DFT results

When the thorium ruthenium carbide Th₂Ru₆C₅ [P4/mbm, #127] is calculated with DFT (r2SCAN), the unscreened free-electron (Drude) plasma energy is 2.87 eV, the minimum Drude plasma frequency over polarization directions is 2.46 eV, the lowest plasmon energy ħω_pl is 13.26 eV, the solar energy absorption of an opaque layer is 46 %, the daylight transmission at 10 nm thickness is 24 % and the spectral extent of optical hyperbolicity is 0.00 eV.
When Zr2PtNiSi4 [Pm] (+1.5% biaxial strain in the (100) plane) is calculated with DFT-PBEsol, the electronic DOS in a window of about ±0.2 eV centered on the Fermi energy is 0.541 states/eV per atom, the strain-induced change in total energy is 4.550 meV per atom and the average in-plane stress (σ_xx + σ_yy)/2 (tensile > 0) is 3.186 GPa.